Sr8As3PBr4 (space group R-3m) / r2SCAN+rVV10 shifted to the HSE06 gap / calculated onset above band gap 0.16 eV / onset of direct absorption at 10 per μm 2.56 eV / direct absorption at 589 nm 0.15 per μm / efficiency of an ideal solar cell 0.5 μm thick by direct absorption 17.3 %
C12H6N2S4 (space group P21/c) / r2SCAN+rVV10 shifted to the HSE06 gap / calculated onset above band gap 0.02 eV / onset of direct absorption at 10 per μm 2.48 eV / direct absorption at 589 nm 0.00 per μm
CsCl2F (space group P4/mmm) / r2SCAN+rVV10 shifted to the HSE06 gap / calculated onset above band gap 0.42 eV / onset of direct absorption at 10 per μm 4.57 eV / direct absorption at 589 nm 0.00 per μm / efficiency of an ideal solar cell 0.5 μm thick by direct absorption 0.0 %
SrInAs (space group P3m1) / r2SCAN+rVV10 shifted to the HSE06 gap / calculated onset above band gap 0.12 eV / onset of direct absorption at 10 per μm 1.68 eV / direct absorption at 589 nm 17 per μm / efficiency of an ideal solar cell 0.5 μm thick by direct absorption 18.0 %
Rb2TiBr4F2 (space group I4/mmm) / r2SCAN+rVV10 shifted to the HSE06 gap / calculated onset above band gap 0.28 eV / onset of direct absorption at 10 per μm 3.14 eV / direct absorption at 589 nm 0.00 per μm / efficiency of an ideal solar cell 0.5 μm thick by direct absorption 5.1 %
RbAgMoCl6 (space group P312) / r2SCAN+U+rVV10 shifted to the HSE06 gap / calculated onset above band gap 0.17 eV / onset of direct absorption at 10 per μm 1.40 eV / direct absorption at 589 nm 1.3 per μm / efficiency of an ideal solar cell 0.5 μm thick by direct absorption 22.7 %
SrCeN2 (space group R-3m) / r2SCAN shifted to the HSE06 gap / calculated onset above band gap 0.04 eV / onset of direct absorption at 10 per μm 2.39 eV / direct absorption at 589 nm 0.00 per μm / efficiency of an ideal solar cell 0.5 μm thick by direct absorption 19.4 %
Sr2BiTaO6 (space group P4mm) / r2SCAN shifted to the HSE06 gap + SOC / calculated onset above band gap 0.07 eV / onset of direct absorption at 10 per μm 2.48 eV / direct absorption at 589 nm 0.00 per μm / efficiency of an ideal solar cell 0.5 μm thick by direct absorption 15.2 %
Gd2GeI2 (space group P-3m1) / r2SCAN+rVV10 shifted to the HSE06 gap / calculated onset above band gap 0.29 eV / onset of direct absorption at 10 per μm 0.87 eV / direct absorption at 589 nm 22 per μm / efficiency of an ideal solar cell 0.5 μm thick by direct absorption 12.2 %
zinc indium sulfide (space group P63mc) / r2SCAN+rVV10 shifted to the HSE06 gap / calculated onset above band gap 0.62 eV / onset of direct absorption at 10 per μm 2.66 eV / direct absorption at 589 nm 3.6 per μm / efficiency of an ideal solar cell 0.5 μm thick by direct absorption 24.4 %
Mg8V5O16 (space group P1) / r2SCAN+U shifted to the HSE06 gap / calculated onset above band gap 0.00 eV / onset of direct absorption at 10 per μm 2.22 eV / direct absorption at 589 nm 2.2 per μm / efficiency of an ideal solar cell 0.5 μm thick by direct absorption 20.6 %
Tl4Pm3HoS8 (space group R-3m) / r2SCAN+rVV10 shifted to the HSE06 gap (remark: 4f levels left out) / calculated onset above band gap 0.93 eV / onset of direct absorption at 10 per μm 3.77 eV / direct absorption at 589 nm 0.00 per μm / efficiency of an ideal solar cell 0.5 μm thick by direct absorption 3.3 %
KNaSnS2 (space group C2/m) / r2SCAN+rVV10 shifted to the HSE06 gap / calculated onset above band gap 0.03 eV / onset of direct absorption at 10 per μm 3.19 eV / direct absorption at 589 nm 0.00 per μm / efficiency of an ideal solar cell 0.5 μm thick by direct absorption 14.8 %
Cs5SiAs3 (space group Pnma) / r2SCAN+rVV10 shifted to the HSE06 gap / calculated onset above band gap 0.23 eV / onset of direct absorption at 10 per μm 2.12 eV / direct absorption at 589 nm 9.1 per μm / efficiency of an ideal solar cell 0.5 μm thick by direct absorption 25.2 %
LiBi2PdO6 (space group R3) / r2SCAN shifted to the HSE06 gap / calculated onset above band gap 0.06 eV / onset of direct absorption at 10 per μm 1.23 eV / direct absorption at 589 nm 0.056 per μm / efficiency of an ideal solar cell 0.5 μm thick by direct absorption 25.9 %
TlAg2RhCl8 (space group P2/m) / r2SCAN+rVV10 shifted to the HSE06 gap / calculated onset above band gap 0.76 eV / onset of direct absorption at 10 per μm 2.21 eV / direct absorption at 589 nm 2.3 per μm / efficiency of an ideal solar cell 0.5 μm thick by direct absorption 15.1 %
Rb2Na2OsO6 (space group C2/m) / r2SCAN shifted to the HSE06 gap / calculated onset above band gap 0.29 eV / onset of direct absorption at 10 per μm 3.31 eV / direct absorption at 589 nm 0.00 per μm / efficiency of an ideal solar cell 0.5 μm thick by direct absorption 6.5 %
CsNiMnCl6 (space group C2) / r2SCAN+U+rVV10 shifted to the HSE06 gap / calculated onset above band gap 0.03 eV / direct absorption at 589 nm 0.00 per μm / efficiency of an ideal solar cell 0.5 μm thick by direct absorption 17.2 %
Cu2ZrSeS2 (space group C2/m) / r2SCAN shifted to the HSE06 gap / calculated onset above band gap 0.29 eV / onset of direct absorption at 10 per μm 2.14 eV / direct absorption at 589 nm 9.7 per μm / efficiency of an ideal solar cell 0.5 μm thick by direct absorption 24.0 %
BaAu2GeTe2S2 (space group C2) / r2SCAN+rVV10 shifted to the HSE06 gap / calculated onset above band gap 0.22 eV / onset of direct absorption at 10 per μm 2.18 eV / direct absorption at 589 nm 9.1 per μm / efficiency of an ideal solar cell 0.5 μm thick by direct absorption 26.4 %
FrFeSe2 (space group C2/c) / r2SCAN+rVV10 shifted to the HSE06 gap / calculated onset above band gap 0.29 eV / onset of direct absorption at 10 per μm 2.75 eV / direct absorption at 589 nm 0.00 per μm / efficiency of an ideal solar cell 0.5 μm thick by direct absorption 11.2 %
Bi2SF4 (space group P42/mnm) / r2SCAN shifted to the HSE06 gap + SOC / calculated onset above band gap 0.15 eV / onset of direct absorption at 10 per μm 2.28 eV / direct absorption at 589 nm 4.0 per μm / efficiency of an ideal solar cell 0.5 μm thick by direct absorption 26.3 %
K3NpS4 (space group P2/c) / r2SCAN+rVV10 shifted to the HSE06 gap / calculated onset above band gap 0.06 eV / onset of direct absorption at 10 per μm 1.33 eV / direct absorption at 589 nm 10 per μm / efficiency of an ideal solar cell 0.5 μm thick by direct absorption 31.0 %
C11H19Cl2NO3RuS2 (space group P-1) / r2SCAN+rVV10 shifted to the HSE06 gap / calculated onset above band gap 0.08 eV / onset of direct absorption at 10 per μm 2.39 eV / direct absorption at 589 nm 0.00 per μm / efficiency of an ideal solar cell 0.5 μm thick by direct absorption 9.5 %
K2YSbTe4 (space group P2/m) / r2SCAN+rVV10 shifted to the HSE06 gap / calculated onset above band gap 0.21 eV / onset of direct absorption at 10 per μm 2.27 eV / direct absorption at 589 nm 1.8 per μm / efficiency of an ideal solar cell 0.5 μm thick by direct absorption 21.4 %
Ca2MgIrO6 (space group C2/m) / r2SCAN shifted to the HSE06 gap / calculated onset above band gap 0.40 eV / onset of direct absorption at 10 per μm 2.21 eV / direct absorption at 589 nm 4.7 per μm / efficiency of an ideal solar cell 0.5 μm thick by direct absorption 18.2 %
Li2UPuF8 (space group I-4) / r2SCAN+U shifted to the HSE06 gap / calculated onset above band gap 0.00 eV / onset of direct absorption at 10 per μm 1.62 eV / direct absorption at 589 nm 0.00 per μm / efficiency of an ideal solar cell 0.5 μm thick by direct absorption 13.2 %
CrV2S6 (space group P2/c) / r2SCAN+rVV10 shifted to the HSE06 gap / calculated onset above band gap 0.13 eV / direct absorption at 589 nm 37 per μm / efficiency of an ideal solar cell 0.5 μm thick by direct absorption 18.5 %
Cs2OsOCl5 (space group I4mm) / r2SCAN+rVV10 shifted to the HSE06 gap / calculated onset above band gap 1.03 eV / onset of direct absorption at 10 per μm 3.00 eV / direct absorption at 589 nm 0.55 per μm / efficiency of an ideal solar cell 0.5 μm thick by direct absorption 5.3 %
InGeS3 (space group C2/m) / r2SCAN+rVV10 shifted to the HSE06 gap / calculated onset above band gap 0.34 eV / onset of direct absorption at 10 per μm 2.76 eV / direct absorption at 589 nm 3.8 per μm / efficiency of an ideal solar cell 0.5 μm thick by direct absorption 20.8 %
Eu5(BO3)3Cl (space group C2221) / r2SCAN shifted to the HSE06 gap / calculated onset above band gap 0.13 eV / onset of direct absorption at 10 per μm 3.08 eV / direct absorption at 589 nm 0.00 per μm / efficiency of an ideal solar cell 0.5 μm thick by direct absorption 12.5 %
Sr3SnS4 (space group I4/mmm) / r2SCAN+rVV10 shifted to the HSE06 gap / calculated onset above band gap 0.04 eV / onset of direct absorption at 10 per μm 1.69 eV / direct absorption at 589 nm 13 per μm / efficiency of an ideal solar cell 0.5 μm thick by direct absorption 31.3 %